DFT results

tetragonal Ru2CoAl3 (space group No. 123) | OFR2 | unit cell volume: 75.57 Å³ | number of formula units Z: 1 | volume per atom: 12.60 Å³
orthorhombic TiNi2 (space group No. 69) | r2SCAN | unit cell volume: 146.3 Å³ | number of atoms in the cell: 12
tetragonal CuFeBi (space group No. 129) | rVV10 | unit cell volume: 109.3 Å³ | number of formula units Z: 2
trigonal SnSb4Te7 (space group No. 164) | LDA | unit cell volume: 373.8 Å³ | number of formula units Z: 1